Calculated properties

[r2SCAN shifted to the HSE06 gap] CaNH in Pnma: na(589 nm) = 2.01, n (E ∥ b, λ = 589 nm) = 2.05, nc(589 nm) = 2.04